DFT results

With DFT-r2SCAN, we obtain for Mg2Ni20B7 (magnesium nickel boride) [No. 225] a unit cell volume of 1118 Å³ and a number of atoms in the cell of 116.

Calculations on Tl2ZnGeSe4 [No. 121] with DFT-PBEsol yield a unit cell volume (Z = 2) of 400.6 Å³.

Calculations on the Ag-Au-Cu compound AgAu5Cu10 [No. 71] with EAM (force field) yield a unit cell volume of 445.9 Å³ and a number of atoms in the cell of 32.

With DFT-r2SCAN, we obtain for Fe5Si3 (iron silicide) [No. 140] a unit cell volume of 362.2 Å³, a number of atoms in the cell of 32 and a volume per atom of 11.32 Å³.